Al1 As1 In1 Sb1 [P3m1] was studied in SevenNet-0 (machine-learned potential), where its unit-cell volume equals 119.6 Å³ and its number of formula units Z equals 1.
Within r2SCAN, Ga2 O7 Si2 [P2<sub>1</sub>/c] is found to have a unit-cell volume of 240.9 Å³ and a number of atoms in the cell of 22.
Hf1 Nb1 Si2 Ta1 W1 [Cm] was studied in PBEsol, where its unit-cell volume (Z = 2) equals 191.4 Å³.
Within PBEsol, Li2MgCd [P63/mmc] is found to have a unit-cell volume of 166.2 Å³, a number of formula units Z of 2 and a volume per atom of 20.77 Å³.
Within SevenNet-0 (machine-learned potential), BaGa3Sn2 [P-3m1] is found to have a unit-cell volume of 161.4 Å³, a number of atoms in the cell of 6 and a volume per atom of 26.90 Å³.
As2Te2S [R3m] was studied in rev-vdW-DF2, where its unit-cell volume (hexagonal axes, Z = 3) equals 381.3 Å³.
Within HSE06, Ga2 Nb1 O8 Ta1 [P2] is found to have a unit-cell volume (12 atoms) of 127.2 Å³.
Within GFN1-xTB (tight binding), AlB3As4 [P-43m] is found to have a unit-cell volume (8 atoms) of 121.2 Å³.